hexagonal Pd<sub>2</sub>BiSb (palladium bismuth antimonide) (space group P-6m2, #187) by DFT-HSE06 -> calculated fundamental gap including spin–orbit effects 0.00 eV
hexagonal WN(0001)/tetragonal Zr<sub>5</sub>Te<sub>4</sub>(110) interface by r2SCAN+rVV10 -> work of separation (WoS) 2.61 J m-2, shortest distance across the interface 2.08 Å, ΔΦ (WN relative to Zr<sub>5</sub>Te<sub>4</sub>) 3.47 eV
cubic Fr<sub>2</sub>NaGaF<sub>6</sub> (francium sodium gallium fluoride) (space group Fm-3m, #225), lattice parameters set to Fr<sub>2</sub>NaInF<sub>6</sub> values by DFT-PBEsol -> min. optical phonon freq. at Γ (imag. as negative) 54.85 cm⁻¹
D022 NbPd3 (space group I4/mmm), Si substituting for Pd (site 1 of 2), 16.7% Si by DFT (LDA) -> N(E) within ~0.4 eV of E<sub>F</sub> 0.625 states/eV per atom
monoclinic C<sub>4</sub>H<sub>8</sub>CdCl<sub>2</sub>N<sub>8</sub> (space group P2<sub>1</sub>/c, #14) by r2SCAN+rVV10 -> average Cd Bader charge 1.29 e, average C Bader charge 1.80 e, average N Bader charge -1.37 e, average H Bader charge 0.49 e, average Cl Bader charge -0.69 e
orthorhombic Sc<sub>8</sub>O<sub>5</sub>N (space group Pmmm, #47), spin-orbit: if heavy by r2SCAN with the coupling to phonons -> Sommerfeld constant from r2SCAN with any spin-orbit coupling correction included 18.85 mJ/(mol K²)
rhombohedral Mg<sub>5</sub>Ni<sub>3</sub>O<sub>8</sub> (magnesium nickel oxide) (space group R-3m, #166) by r2SCAN+U -> √⟨u²⟩ per Cartesian component for Mg at 298 K 0.063 Å, √⟨u²⟩ per Cartesian component for Ni at 298 K 0.059 Å, √⟨u²⟩ per Cartesian component for O at 298 K 0.064 Å
monoclinic Pb<sub>2</sub>HfGeN<sub>4</sub> (space group Cm, #8), lattice parameters set to Sn<sub>2</sub>HfGeN<sub>4</sub> values by DFT-HSE06 -> calculated bandgap energy 2.4 eV
La3CuAu2In3 (space group P-62m) by DFT-r2SCAN -> absorption cross section per unit volume of a small sphere in water from 400 to 700 nm 19 μm²/μm³, absorption cross section per unit volume of a small sphere in water from 700 to 1350 nm 4.7 μm²/μm³
C31H32BrN3O3 (space group P1) by r2SCAN+rVV10 -> elastic modulus c<sub>44</sub> 4.2 GPa, elastic modulus c<sub>55</sub> 5.4 GPa, elastic modulus c<sub>66</sub> 3.0 GPa, elastic modulus c<sub>14</sub> 0.4 GPa, elastic modulus c<sub>15</sub> -5.7 GPa, elastic modulus c<sub>16</sub> -0.2 GPa
amorphous aluminum silicon oxynitride (Si/(Al+Si) = 0.29, N/(N+O) = 0.43) by r2SCAN+rVV10 (remark: a learned potential made the glass) -> density ρ 3.049 g/cc, Young's modulus 181.250 GPa, average cation coordination number 4.272, average distance between bonded atoms 1.809 Å, energy of formation -2.270 eV/atom
monoclinic SnSi<sub>3</sub> (tin silicide) (space group Cm, #8) by CAM-B3LYP -> calculated bandgap energy 3.5 eV